Simulation summary

Cu2InGaS4 (I-4), Si on Ga's site, in the growth that favours it most | r2SCAN with HSE06 band edges | formation energy with Fermi level in mid gap: 0.33 eV
Ruddlesden-Popper strontium orthotitanate (I4/mmm, No. 139), Al_Ti defect | r2SCAN with HSE06 band edges (remark: further charges may be stable) | emission width at 300 K (electron capture at charge 0): 0.60 eV
CsSb(PO4)2 (P-3, No. 147), N_O defect, on the 6g position, fractional coordinates 0.06, 0.35, 0.37 | r2SCAN with HSE06 band edges | transition level above valence band (+1/0): 0.58 eV | transition level below conduction band (+1/0): 4.66 eV | transition level above valence band (0/-1): 2.59 eV | transition level below conduction band (0/-1): 2.65 eV
Sr2Sn (Pnma, No. 62) | r2SCAN | calculated band gap: 0.52 eV
CaNi2Al5 (Immm, No. 71) | r2SCAN | volume: 16.6 Å³ per atom
GaP(110) contacted by Ti2GaC(0001) | r2SCAN+rVV10 with HSE06 band edges (remark: this method failed a lab check: a barrier's change between two metals on one substrate) | electron barrier: 1.06 eV | hole barrier: 1.16 eV
Ta3PtB4 (Pmmm, No. 47) | PBEsol | density of states within about 0.2 eV of the Fermi level: 0.393 states/eV per atom | shear modulus (Hill average): 156.1 GPa | Young's modulus (Hill average): 399.4 GPa | Poisson's ratio (Hill average): 0.280 | longitudinal speed of sound in a polycrystal: 5.845 km/s | transverse speed of sound in a polycrystal: 3.233 km/s
ScInTe3 (Cmc2_1, No. 36), In_Sc defect, Δμ at the growth limit of lowest defect ΔHf | r2SCAN+rVV10 with HSE06 band edges | formation energy with Fermi level at valence band top (charge 0): 0.13 eV | formation energy with Fermi level at valence band top (charge -1): 1.16 eV